Simulation summary

Crystal & Space group & System & Method & Remark & Result \\
\hline
SrCaRu2Si2 & P4mm & - & DFT (r2SCAN) & - & nearest-neighbour bond length d(Ru–Si) 2.39 Å; nearest-neighbour bond length d(Ca–Ru) 2.99 Å; nearest-neighbour bond length d(Sr–Ru) 3.18 Å \\
triclinic LuMoO₄Br & P1̄ & - & DFT (r2SCAN) & - & electron–LO-phonon coupling constant α_e 4.16; binding energy of the electron polaron 189 meV; electron polaron effective mass 5.1 m_e; mean longitudinal optical phonon energy 43 meV \\
orthorhombic Mg₅Al₂ & Ibam & - & DFT (r2SCAN) & - & plasma frequency 5.41 eV; rms band velocity at the Fermi level 8.19 ×10⁵ m/s; ρ·λ 14.7 ×10⁻¹⁶ Ω m²; lowest plasma frequency ω_p 5.12 eV; maximum plasma frequency 5.75 eV; ρ × λ (best axis) 13.5 ×10⁻¹⁶ Ω m² \\
BiCdSe2I & C2/m & - & r2SCAN + SOC & The undoped crystal's own electrons and holes change the coefficient by 10 μV/K or more up to 10¹⁸ per cm³ at 900 K, and the second set's often at heavier doping and lower temperature too. Those values hang on the gap, and on giving electrons and holes the same relaxation time. r2SCAN usually makes a gap too narrow. HSE06 gives these bands a gap of 1.58 eV & S (undoped, highest-σ direction, 600 K) -699 μV/K; S (undoped, highest-σ direction, 900 K) -485 μV/K; undoped Seebeck coefficient along the second-best conducting direction at 900 K 466 μV/K; 900 K undoped thermopower along the axis of third-highest σ 314 μV/K \\
hexagonal Lu₃Th & P6₃/mmc & - & DFT (r2SCAN) & - & shear modulus G 30 GPa; tensile modulus 75 GPa \\
rhombohedral NiPt₂Ag & R3̄m & - & DFT (r2SCAN) & - & volume-normalized absorption cross section of a small nanosphere in water (400–700 nm) 18 μm²/μm³; volume-normalized absorption cross section of a small nanosphere in water (700–1350 nm) 3.5 μm²/μm³ \\
monoclinic SrAlSbO₅ & C2/c & - & DFT (r2SCAN) & - & ΔE_hull 1 meV/atom; atomization energy per atom 5.41 eV atom⁻¹; density ρ 5.02 g/cm3; formation energy per atom including spin-orbit coupling -2.633 eV atom⁻¹ \\
monoclinic LaMg₃Zn₂(010) surface & C2/m & top layer LaMg₃Zn₂, then LaMg₃Zn₂ & DFT (r2SCAN) & - & E_vac − E_F 3.55 eV \\
molybdenite (MoS₂) & P6₃/mmc & substitutional Re impurity at the Mo site paired with an interstitial H atom & hybrid DFT (HSE06) & - & (2+/0) level's depth below the conduction band minimum 1.10 eV \\
hexagonal Sc₃Pd₂Sn₄ & P6̄ & - & PET-OMAD-S (machine-learned potential) & without LO-TO splitting & highest phonon wavenumber at q = 0 (without LO–TO splitting) 198 cm⁻¹ \\
cubic ordered Hg₀.₂₅Zn₀.₇₅S & P4̄3m & - & DFT (r2SCAN) & - & pressure coefficient of the band gap dE_g/dP 46.3 meV/GPa; theoretical dE_g/d ln V -3.39 eV; theoretical volume deformation potential of the minimum direct band gap -3.39 eV; B 73.2 GPa \\
selenate jarosite RbFe₃(SeO₄)₂(OH)₆ & - & - & r2SCAN+U & - & spontaneous magnetization 0.20 T \\
orthorhombic HfNiRuZn & Pmmm & - & DFT (r2SCAN) & - & DOS at E_F with SOC 0.18 per eV per atom; cohesive energy per atom with spin-orbit coupling (SOC) 5.01 eV atom⁻¹ \\
orthorhombic Ba₃MoN₄ & Pbca & - & DFT (r2SCAN) & - & pressure coefficient of the band gap dE_g/dP 9.8 meV/GPa; theoretical dE_g/d ln V -0.47 eV; theoretical volume deformation potential of the minimum direct band gap -0.54 eV; B 48.1 GPa \\
HgUI6 & P-1 & - & hybrid DFT (HSE06) & - & theoretical energy band gap 2.17 eV \\
monoclinic C₆H₈Cl₂O₄Pb₂(011) surface & P2₁/c & top layer Cl, then Cl, a half-occupied layer of Pb, H, HO, H₅O, C, PbH, C₃O, C, CO and Cl & r2SCAN+rVV10 & - & outward relaxation of surface Cl atoms relative to the slab center -0.10 Å \\
trigonal Sc₂Rh₃Sn & P3̄m1 & - & DFT (r2SCAN) & - & nearest-neighbour bond length d(Sc–Rh) 2.75 Å; nearest-neighbour bond length d(Rh–Sn) 2.76 Å \\
monoclinic CrFe₂GaN & C2/m & - & DFT (r2SCAN) & - & electric field gradient V_zz at Cr -6.16 ×10²¹ V/m²; asymmetry parameter of the electric field gradient at Cr 0.19; magnitude of C_Q(Cr) 22.3 MHz; position of the highest-frequency peak in the chromium NQR spectrum 11.2 MHz; electric field gradient V_zz at Fe -6.09 ×10²¹ V/m²; asymmetry parameter of the electric field gradient at Fe 0.79 \\
cubic Ba₂DyNbO₆ & Fm3̄m & positive charge carriers (holes) & r2SCAN + SOC & - & 600 K Seebeck coefficient when doped to 1e+18 carriers per cubic centimeter 823 μV/K; 600 K Seebeck coefficient when doped to 1e+19 carriers per cubic centimeter 625 μV/K; 600 K Seebeck coefficient when doped to 1e+20 carriers per cubic centimeter 427 μV/K; 600 K Seebeck coefficient when doped to 1e+21 carriers per cubic centimeter 230 μV/K \\
orthorhombic CsFe(HPO₄)F₂ & C222₁ & - & r2SCAN+U & - & magnetization M 0.00 μB/atom \\
rhombohedral Bi₃InO₆ & R3̄ & interstitial In, at the defect's most favorable μ limit & r2SCAN with HSE06 band edges & further charges may be stable & charge-state +3 formation energy (E_F at the VB maximum) -2.67 eV; charge-state +1 formation energy (E_F at the VB maximum) 1.28 eV \\
trigonal SrMg₂Sb₂ (0001) on top of trigonal HfS₂ (0001) & - & - & r2SCAN+rVV10 & - & work of separation per unit area 0.421 J m⁻²; shortest nearest-neighbour distance across the interface 2.69 Å; dipole potential step across the interface -0.968 eV \\
tetragonal Mg₂HfPb & P4/mmm & - & MACE-MPA-0 (machine-learned potential) & - & lowest zone-center optical phonon frequency (negative if imaginary) 89.51 cm⁻¹ \\
trigonal MgBeZnSe₃ & P3m1 & - & DFT (PBEsol) & - & effective mass of electrons 0.15 m_e \\
tetragonal ScPb₂TaO₆ & I4/m & - & DFT (r2SCAN) & - & cell volume per atom 13.3 A^3/atom \\
triclinic C₉H₇BrCuN₃O₂ & P1̄ & - & DFT (r2SCAN) & - & non-SOC r2SCAN band gap 1.17 eV \\
rhombohedral Ni₄Al₃Ge(112̄0) surface & R3 & top layer a half-occupied layer of Al, then Al and NiGe and, on the other side, top layer a half-occupied layer of Al, then NiAl & DFT (r2SCAN) & - & averaged surface energy E_surf 2.00 J m⁻²; isotropic part of the mean tensile surface stress 2.6 N/m \\
diopside (CaMgSi2O6) & C2/c & - & hybrid DFT (HSE06) & - & magnetization M 0.00 μB/atom \\
monoclinic GdTa₃O₉(001) surface & C2/m & top layer Gd, then 2 O, from the bulk band edges & hybrid DFT (HSE06) & - & surface ionization potential (IP) 6.67 eV \\
CuCd2GaSe4 & I-42m & electrons & HSE06 + SOC & - & peak thermoelectric power factor per relaxation time at 300 K 1.3 ×10¹⁰ W/(m K² s); peak thermoelectric power factor per relaxation time at 600 K 3.6 ×10¹⁰ W/(m K² s); peak thermoelectric power factor per relaxation time at 900 K 6.5 ×10¹⁰ W/(m K² s) \\
orthorhombic KCaBr₂Cl & Cmcm & - & r2SCAN+rVV10 & - & electron effective mass m_n* (density of states) 0.87 m_e; effective density of states in the conduction band at 300 K 2e+19 cm⁻³; energy distance from the lowest conduction band to the next 0.20 eV; hole effective mass 2.1 m_e; hole density-of-states effective mass 1.9 m_e; valence-band effective DOS at 300 K 6.5e+19 cm⁻³ \\
a-Hf₀.₇Sn₀.₃O₁.₇₁N₀.₁₉/4H-SiC interface & - & - & r2SCAN with hybrid band edges & a learned potential made the glass & hole barrier height 1.653 eV \\